First-principles data

[r2SCAN] HoNaS2 (R-3m): bulk modulus B = 51 GPa
[r2SCAN with HSE06 band edges] scheelite-type MoCaO4, point defect Mo_{i} (remark: further charges may be stable): ZPL (e⁻ capture at q = +3) = 2.83 eV, reorganisation energy λ for electron capture by a centre of charge +3 = 0.94 eV, average phonon energy for electron capture in charge state +3 = 49 meV, lower limit of the Huang-Rhys parameter for electron capture at q = +3 = 19.2, classical CC-diagram barrier to nonradiative electron trapping by a defect of charge +3 = 0.95 eV, luminescence peak if a centre of charge +3 captures an electron radiatively = 1.89 eV
[r2SCAN] NiCu3 (Pm-3m), Cu and Ni on each other's sites, charge: 0: energy cost of swapping two nearby atoms = -0.05 eV
[r2SCAN] Te in place of Si at the interface of SiO2 on Si(001), abrupt model, 1.69×10¹⁴ per cm² (remark: another sort of site lies lower; energies inside the oxide are probably several eV too high; a lone dopant may differ; an idealized interface; this method failed its lab check): energy change on moving the impurity from the main interface site to the Si site in the bulk of SiO2 = 5.24 eV, energy change on moving the impurity from the main interface site to the O site in the bulk of SiO2 = -0.73 eV
[r2SCAN] NbTa12O33(001) (C2), O termination above Nb and, on the other side, O termination above Ta: mean specific surface energy = 1.23 J/m2, directionally averaged mean tensile surface stress f = 3.6 N/m
[r2SCAN] NpC (R-3m): carbon electric field gradient (Vzz) = -0.49 ×10²¹ V/m², C-site field-gradient asymmetry parameter = 0.00
[r2SCAN+rVV10] SO2ClF (Pca21): ⟨V_Bader⟩(S) = 5.1 Å3, ⟨V_Bader⟩(Cl) = 29.4 Å3, ⟨V_Bader⟩(O) = 18.4 Å3, ⟨V_Bader⟩(F) = 15.3 Å3
[r2SCAN] YMg2Co (Cmcm): 4d-projected local density of states at the Fermi level per eV per yttrium atom = 0.64, 3d-projected local density of states at the Fermi level per eV per cobalt atom = 0.37
[LAK] RhAgK2H6 (P-3m1): formation energy per atom = -0.33 eV per atom
[r2SCAN+rVV10] C4H2ClF6N3O (P-1): hull distance = 298 meV atom⁻¹, cohesive energy (E_coh) = 4.36 eV per atom, ρ_calc = 2.13 g/cm3
[r2SCAN] Zr3Se4(110) (C2/m), 10.4 Å thick layer: average nearest-neighbor distance = 2.637 Å, extent of the slab's atomic coordinates along the surface normal = 9.905 Å, minimum interatomic distance = 2.562 Å
[r2SCAN] Co9ZrMg2 (R-3m): magnesium electric field gradient (Vzz) = 0.05 ×10²¹ V/m², Mg-site field-gradient asymmetry parameter = 0.00, size of the Mg NMR quadrupolar coupling CQ = 0.260 MHz, Mg NQR frequency ν_NQR (highest line) = 0.078 MHz, zirconium electric field gradient (Vzz) = 9.27 ×10²¹ V/m², Zr-site field-gradient asymmetry parameter = 0.00
[r2SCAN] Pd2Ta (Immm): avg. Bader charge (Ta) = 1.34 e, avg. Bader charge (Pd) = -0.67 e
[r2SCAN] CdRb2Cs2P2 (R-3m): lowest Γ-point phonon frequency excluding acoustic modes (imaginary reported as negative) = 31.54 cm-1, isotropic average of the lattice thermal conductivity tensor at 300 K = 0.784 W/(m K), κL perpendicular to c at 300 K = 0.845 W/(m K), c-axis component of the lattice thermal conductivity tensor at 300 K = 0.663 W/(m K), isotopically pure lattice thermal conductivity κ_pure at 300 K, averaged over x, y and z = 0.786 W/(m K)
[r2SCAN] Ir4Tm5Ge10 (P4/mbm): ⟨V_Bader⟩(Tm) = 15.4 Å3, ⟨V_Bader⟩(Ir) = 22.5 Å3, ⟨V_Bader⟩(Ge) = 18.7 Å3
[r2SCAN+rVV10] Ag3Cr(NH3)6(CN)6·2H2O (P-1) (remark: without LO-TO splitting): maximum zone-center phonon frequency (no LO-TO splitting) = 3761 cm-1
[r2SCAN] Pb3Zr5Si (P63/mcm): magnetic moment = 0.00 μB per atom
[r2SCAN+rVV10] Pnma SrZnO2(001) with a Pm-3n Mo3Ge(111) overlayer: shortest interfacial contact distance = 1.94 Å, interface dipole (ID) = 0.445 eV
[r2SCAN] PdTi6C4 (Cmcm): bulk modulus B = 206 GPa
[r2SCAN] Rh3Nb2MgSb3 (Cc): calculated electronic band gap = 0.89 eV
[PET-OMAD-S (machine-learned potential)] PtNa2P2 (Cmcm): lowest Γ-point phonon frequency excluding acoustic modes (imaginary reported as negative) = 26.29 cm-1
[r2SCAN+rVV10] SrAgKCl4 (P21/m): electron effective mass me* at 14° from c = 0.46 m_e, electron effective mass along the b axis = 0.47 m_e, effective mass of electrons at an angle of 14° to the normal of the (100) plane = 0.54 m_e
[r2SCAN] Zn20Ir2Ce (Fd-3m): magnetic moment = 0.04 μB per atom
[HSE06 + spin-orbit coupling] SrAg2SnSe2S2 (C2): 600 K conductivity-to-relaxation-time ratio (undoped) = 0.00078 ×10¹⁸ per Ω m s, 900 K conductivity-to-relaxation-time ratio (undoped) = 0.021 ×10¹⁸ per Ω m s